HSE06 with spin–orbit coupling predicts that hole-type charge carriers in potassium molybdenum selenide KMo3Se3 [P63/m] has a S at carrier concentration 1e+18 cm⁻³ and T = 300 K of -1 μV K⁻¹ and a S at carrier concentration 1e+19 cm⁻³ and T = 300 K of 4 μV K⁻¹. HSE06 with spin–orbit coupling predicts that hole-type charge carriers in Rb2Sr(SeO4)2 [R-3m] (remark: The holes are so heavy that they may hop rather than move in bands, which the calculation assumes) has a S at carrier concentration 1e+18 cm⁻³ and T = 300 K of 810 μV K⁻¹, a S at carrier concentration 1e+19 cm⁻³ and T = 300 K of 612 μV K⁻¹, a S at carrier concentration 1e+20 cm⁻³ and T = 300 K of 415 μV K⁻¹ and a S at carrier concentration 1e+21 cm⁻³ and T = 300 K of 226 μV K⁻¹. r2SCAN with spin–orbit coupling gives holes in ZnBeSi2N4 [I-4] a S at carrier concentration 1e+18 cm⁻³ and T = 300 K of 697 μV K⁻¹, a S at carrier concentration 1e+19 cm⁻³ and T = 300 K of 499 μV K⁻¹, a S at carrier concentration 1e+20 cm⁻³ and T = 300 K of 305 μV K⁻¹ and a S at carrier concentration 1e+21 cm⁻³ and T = 300 K of 150 μV K⁻¹. r2SCAN with spin–orbit coupling gives hole-type charge carriers in LiHF2 (lithium hydrogen fluoride) [R-3m] (remark: The holes are so heavy that they may hop rather than move in bands, which the calculation assumes) a S at carrier concentration 1e+18 cm⁻³ and T = 300 K of 810 μV K⁻¹, a S at carrier concentration 1e+19 cm⁻³ and T = 300 K of 612 μV K⁻¹, a S at carrier concentration 1e+20 cm⁻³ and T = 300 K of 415 μV K⁻¹ and a S at carrier concentration 1e+21 cm⁻³ and T = 300 K of 225 μV K⁻¹. HSE06 with spin–orbit coupling gives conduction electrons in IrAsP [P21/c] a S at carrier concentration 1e+18 cm⁻³ and T = 300 K of -515 μV K⁻¹, a S at carrier concentration 1e+19 cm⁻³ and T = 300 K of -319 μV K⁻¹, a S at carrier concentration 1e+20 cm⁻³ and T = 300 K of -142 μV K⁻¹ and a S at carrier concentration 1e+21 cm⁻³ and T = 300 K of -57 μV K⁻¹. HSE06 with spin–orbit coupling predicts that conduction electrons in scandium gallium aluminum oxide ScGaAl2O6 [C2/c] has a S at carrier concentration 1e+18 cm⁻³ and T = 300 K of -384 μV K⁻¹, a S at carrier concentration 1e+19 cm⁻³ and T = 300 K of -194 μV K⁻¹ and a S at carrier concentration 1e+20 cm⁻³ and T = 300 K of -62 μV K⁻¹. HSE06 with spin–orbit coupling predicts that hole-type charge carriers in HfS3 (hafnium trisulphide) [Cmcm] has a S at carrier concentration 1e+18 cm⁻³ and T = 300 K of 493 μV K⁻¹, a S at carrier concentration 1e+19 cm⁻³ and T = 300 K of 298 μV K⁻¹, a S at carrier concentration 1e+20 cm⁻³ and T = 300 K of 134 μV K⁻¹ and a S at carrier concentration 1e+21 cm⁻³ and T = 300 K of 79 μV K⁻¹. HSE06 with spin–orbit coupling predicts that hole-type charge carriers in Nb2O5 (diniobium pentoxide) [C2] has a S at carrier concentration 1e+18 cm⁻³ and T = 300 K of 556 μV K⁻¹, a S at carrier concentration 1e+19 cm⁻³ and T = 300 K of 359 μV K⁻¹, a S at carrier concentration 1e+20 cm⁻³ and T = 300 K of 174 μV K⁻¹ and a S at carrier concentration 1e+21 cm⁻³ and T = 300 K of 54 μV K⁻¹. HSE06 with spin–orbit coupling gives holes in Sr2LaTaO6 [P21/c] (remark: The holes are so heavy that they may hop rather than move in bands, which the calculation assumes) a S at carrier concentration 1e+18 cm⁻³ and T = 300 K of 776 μV K⁻¹, a S at carrier concentration 1e+19 cm⁻³ and T = 300 K of 577 μV K⁻¹, a S at carrier concentration 1e+20 cm⁻³ and T = 300 K of 379 μV K⁻¹ and a S at carrier concentration 1e+21 cm⁻³ and T = 300 K of 182 μV K⁻¹. HSE06 with spin–orbit coupling gives electrons in Ca3SiO [Imma] a S at carrier concentration 1e+18 cm⁻³ and T = 300 K of -359 μV K⁻¹, a S at carrier concentration 1e+19 cm⁻³ and T = 300 K of -175 μV K⁻¹ and a S at carrier concentration 1e+20 cm⁻³ and T = 300 K of -56 μV K⁻¹. HSE06 with spin–orbit coupling predicts that hole-type charge carriers in Mg2TeO5 [C2/c] has a S at carrier concentration 1e+18 cm⁻³ and T = 300 K of 710 μV K⁻¹, a S at carrier concentration 1e+19 cm⁻³ and T = 300 K of 512 μV K⁻¹, a S at carrier concentration 1e+20 cm⁻³ and T = 300 K of 314 μV K⁻¹ and a S at carrier concentration 1e+21 cm⁻³ and T = 300 K of 124 μV K⁻¹. HSE06 with spin–orbit coupling predicts that hole-type charge carriers in silver scandium titanium sulfide Ag3Sc3TiS8 [R-3m] has a S at carrier concentration 1e+18 cm⁻³ and T = 300 K of 514 μV K⁻¹, a S at carrier concentration 1e+19 cm⁻³ and T = 300 K of 328 μV K⁻¹, a S at carrier concentration 1e+20 cm⁻³ and T = 300 K of 191 μV K⁻¹ and a S at carrier concentration 1e+21 cm⁻³ and T = 300 K of 73 μV K⁻¹.